Formula & Symmetry & Method & B$_{0}$ [GPa] \\
\hline
SrC2 & P2/c & DFT-r2SCAN & 64 \\
rhombohedral Ag$_{6}$MnF$_{12}$ & No. 148 & r²SCAN+U & 63 \\
trigonal CaYGa$_{2}$Al$_{2}$ & No. 164 & DFT-r2SCAN & 60 \\
orthorhombic Ti$_{3}$BeB$_{5}$ & No. 74 & DFT-r2SCAN & 227 \\
Mg3Au4Al2 & C2/m & DFT-r2SCAN & 93 \\
orthorhombic Sc$_{2}$ZrPdCu$_{2}$Al$_{3}$ & No. 38 & DFT-r2SCAN & 117 \\
orthorhombic Co$_{6}$OF$_{11}$ & No. 38 & r²SCAN+U & 118 \\
orthorhombic Co$_{3}$Ni$_{5}$ & No. 25 & DFT-r2SCAN & 223 \\
tetragonal Ru$_{2}$GaAl & No. 123 & DFT-PBEsol & 225 \\
monoclinic Sr$_{6}$Te$_{5}$ & No. 12 & r²SCAN+rVV10 & 31 \\
Hf2TaNbGe2 & Immm & DFT-PBEsol & 164 \\
tetragonal InAlP$_{2}$ & No. 115 & DFT-r2SCAN & 79 \\